Simulation summary

| Compound | Space group | Functional | Result |
|---|---|---|---|
| NbMoPd4 | Pmmm | r2SCAN | Bader partial charge averaged over Nb sites 1.23 e; Bader partial charge averaged over Mo sites 0.85 e; Bader partial charge averaged over Pd sites -0.52 e |
| Mg4RhCu | I422 | HSE06 | density of states within about 0.2 eV of the Fermi energy 0.188 states/eV per atom |